- CuInTe2 (R3m, rhombohedral): PBEsol unit cell volume (hexagonal axes, 12 atoms) 353.2 Å³
- MgMnO3 ilmenite: r2SCAN (remark: not the ground state) volume of the conventional unit cell (hexagonal axes, Z = 6) 288.6 Å³
- pyrite-type OsS2 (Pa-3): PBEsol unit cell volume 175.3 Å³, number of formula units Z 4
- LiFeSe2 (I4_1/amd, tetragonal): SevenNet-0 (machine-learned potential) cell volume V 282.7 Å³, number of atoms in the cell 16
- Bi2IrAlO6 (P4/mmm, tetragonal): vdW-DF-cx cell volume V (Z = 1) 117.2 Å³
- HgZn5Se3Te3 (P3m1, trigonal): Stillinger-Weber (force field) unit-cell volume (12 atoms) 314.6 Å³
- Sr4Pt3Ag (Pmm2, orthorhombic): r2SCAN unit cell volume 218.9 Å³, number of formula units Z 1
- EuTiGe3O9 (P-6c2, hexagonal): PBE+U cell volume V (Z = 2) 409.6 Å³
- ordered Zn0.75Hg0.25S0.25Se0.25Te0.5 (Cm, monoclinic): PET-OMAD-S (machine-learned potential) volume of the conventional unit cell (16 atoms) 410.9 Å³
- Ga5Ge2 (Cmce): r2SCAN unit-cell volume (Z = 8) 1141 Å³, volume per atom 20.38 Å³
- NaCaAlF6 (P312, trigonal): r2SCAN cell volume V 113.9 Å³, number of formula units Z 1, volume per atom 12.66 Å³
- Sr6CrN5 (P6_3/mcm, hexagonal): r2SCAN volume of the conventional unit cell 498.2 Å³, number of atoms in the cell 24, volume per atom 20.76 Å³
- CaTm2Te4 (P2/m): r2SCAN+rVV10 unit cell volume 233.7 Å³, number of formula units Z 1
- Ti7Pd11In2 (I4/mmm, tetragonal): r2SCAN conventional cell volume (Z = 4) 1271 Å³
- KTaF6 (Fm-3m): LDA unit cell volume 698.6 Å³, number of formula units Z 4, volume per atom 21.83 Å³
- Lu3AlO6 (Cmc2_1, orthorhombic): MACE-MPA-0 (machine-learned potential) cell volume 495.5 Å³, number of formula units Z 4
- Cs3Mo5S10Cl3 (P2_1, monoclinic): r2SCAN unit cell volume 1183 Å³, number of formula units Z 2, volume per atom 28.17 Å³
- cubic ScPb2TaO6: LDA unit-cell volume (40 atoms) 519.2 Å³
- C3H6S4 (P1, triclinic): r2SCAN+D4 conventional cell volume (13 atoms) 182.3 Å³
- LuInScAlO6 (R3, rhombohedral): PBEsol volume of the unit cell (hexagonal axes, 30 atoms) 344.0 Å³
- Ba2PdO4 (I4/mmm): r2SCAN unit cell volume 218.0 Å³, number of atoms in the cell 14
- TiW2NiSi4 (Pm): SevenNet-l3i5 (machine-learned potential) cell volume V 112.4 Å³, number of atoms in the cell 8
- GaO (Pnma, orthorhombic): r2SCAN+rVV10 cell volume (Z = 8) 194.4 Å³, volume per atom 12.15 Å³
- Nb3TiSi2Sn2 (P3m1, trigonal): r2SCAN unit-cell volume (8 atoms) 152.4 Å³, volume per atom 19.05 Å³